Computed values

Q: What does DFT (r2SCAN) give for ordered LaPdSb0.5As0.5 (No. 187)?
A: The maximum ρλ over the transport axes is 411 ×10⁻¹⁶ Ω m².

Task: estimate the DFT (r2SCAN) result for lacunar spinel GaV4S8 (No. 216).
Answer: interband ε_2 at 0.5 eV 5.7, interband ε_2 at 0.75 eV 2.6, interband ε_2 at 1 eV 3.1, interband ε_2 at 1.25 eV 8.3, interband ε_2 at 1.5 eV 3.5 and interband ε_2 at 2 eV 8.0

Q: What does r2SCAN+rVV10 with HSE06 band edges give for the Ta3I7(001) [Cmce]/HfGeO4(001) [I41/a] heterointerface?
A: The valence band offset ΔE_v (positive if lower in HfGeO4) is 2.86 eV and the conduction band offset ΔE_c (positive if lower in HfGeO4) is -2.14 eV.

Q: What does MACE-MPA-0 (machine-learned potential) give for a neutral Sn vacancy in SnSi6 (No. 12) (Sn-rich environment, 42 atoms per supercell)?
A: The ΔE_f is 1.46 eV.

Task: estimate the DFT (r2SCAN) result for CaLaAuSSe2 (No. 63) (external pressure of 6 GPa).
Answer: calculated VBM–CBM gap 1.53 eV

Q: What does DFT (r2SCAN) give for NiIr3O6 (11-1) (No. 10) (O-terminated, with 2 O beneath)?
A: The direction-averaged surface stress (tensile positive) is 1.8 N/m.

Q: What does r2SCAN with HSE06 band edges give for antisite Si on the Mg sublattice in barium magnesium disilicate (No. 15) (remark: further charges may be stable)?
A: The E_ZPL (hole capture, initial charge 0) is 4.46 eV, the structural relaxation energy after a defect of charge 0 captures a hole is 1.80 eV, the mean energy of the phonons coupled to hole capture by a centre of charge 0 is 64 meV, the Huang–Rhys factor (lower bound) for hole capture in the 0 charge state is 28.2, the classical barrier height E_b for nonradiative h⁺ capture at q = 0 is 0.98 eV and the E_em (radiative h⁺ capture, initial charge 0) is 2.65 eV.

Task: estimate the HSE06+BSE result for Si2S3Se (P1) (Cm order).
Answer: electron–hole binding energy of the lowest direct excitonic state 1.191 eV and refractive index at λ = 589 nm from the Bethe–Salpeter equation 2.196